| Crystal | Space group | Theory | Unit-cell volume (hexagonal axes) [Å³] | Number of atoms in the cell | Volume per atom [Å³] |
|---|---|---|---|---|---|
| Zn5S2Se2Te | R3m | GGA-PBEsol | 663.2 | 30 | 22.11 |